Simulation summary

MgSn2O3 (Pnma), holes; HSE06+SOC; peak relaxation-time-normalized power factor at 600 K: 14 ×10¹⁰ W/(m K² s); peak relaxation-time-normalized power factor at 900 K: 22 ×10¹⁰ W/(m K² s)
AgTaS3 (Cmcm), (001) surface; RPBE; H adsorption energy (RPBE): 0.45 eV
Mg4NbRh5 (P4/mmm); r²SCAN; density of electronic states at εF: 0.44 per eV per atom
Hf3TiO8 (I-42m), Cl on O's site, site 8i at 0.22 0.22 0.41, in the growth that favours it most; r2SCAN with HSE06 band edges (remark: further charges may be stable); ΔEf(q = +1) with the Fermi energy at the VBM: -1.66 eV; ΔEf(q = 0) with the Fermi energy at the VBM: 2.63 eV
amorphous Si76Al24 oxide; a learned potential; density (d): 2.265 g/cm3; total atomic number density: 67.854 atoms/nm³; average coordination number of the cations: 4.027
ZrBa4N4 (P-1); r²SCAN; nearest-neighbour Zr–N distance: 2.08 Å; nearest-neighbour Ba–N distance: 2.64 Å
Al2MgSiN4 (I-42m), C dopant on a N site, in the growth that favours it most; r2SCAN with HSE06 band edges; defect formation energy E^f for a mid-gap Fermi level: 1.94 eV
EuBF4Cl (Pmn2_1); r²SCAN; mean net atomic charge of Eu from Bader analysis: 1.69 e; mean net atomic charge of B from Bader analysis: 2.52 e; mean net atomic charge of Cl from Bader analysis: -0.78 e; mean net atomic charge of F from Bader analysis: -0.86 e
TcInI6 (C2/m); r2SCAN+rVV10 shifted to the HSE06 gap; long-wavelength refractive index: 2.49; optical dielectric constant: 6.22; optical constant n at 589 nm: 2.67; optical anisotropy Δn in the long-wavelength limit: 0.441; Δn(589 nm): 0.088; energy at which direct absorption first reaches 1 per micrometre: 1.64 eV
AlYCl6 (C2), +1% biaxial strain in the (001) plane; HSE06+BSE; EB of the lowest-lying direct exciton: 1.435 eV; EX (lowest bright state): 4.735 eV; refractive index at 589 nm including excitonic effects: 1.882
Co2YBaO5 (P1); r2SCAN+U; Ba 5d PDOS at EF (states/eV/Ba atom): 0.001; Y 4d PDOS at EF (states/eV/Y atom): 0.004; Co 3d PDOS at EF (states/eV/Co atom): 0.10; O 2p PDOS at EF (states/eV/O atom): 0.071
Cu3RuSc4 (P4/mmm), 99Ru Mössbauer effect; r²SCAN; isomeric shift of ruthenium referred to Ru metal: -0.04 mm/s; eQV_zz(Ru): 0.40 mm/s; electric field gradient Vzz at Ru: 5.19 ×10²¹ V/m²; ηQ(Ru): 0.00
SrSc2Pt2 (I4/mmm); r²SCAN; bare conduction-electron plasma energy Ep: 3.06 eV; position of the lowest plasmon resonance: 10.94 eV; plasmonic quality factor −ε1/ε2 at 633 nm: 0.21; total solar absorptance of an opaque surface: 49 %; daylight transmittance of a 10 nm film: 40 %; hyperbolic bandwidth: 0.00 eV
ordered Sn0.6Ge0.2Si0.2 (R3m), +3.6% shear strain between [1-100] and [0001]; GGA-PBEsol (remark: without LO-TO splitting); maximum zone-center phonon frequency (no LO-TO splitting): 353 cm^-1
AlPdMg4 (I422); HSE (remark: without LO-TO splitting); maximum zone-center phonon frequency (no LO-TO splitting): 324 cm^-1
GaCaSrGe (Amm2); r²SCAN; CIE 1976 lightness: 72; redness (a*): 3; yellowness (b*): 0.00; metric chroma C*ab: 3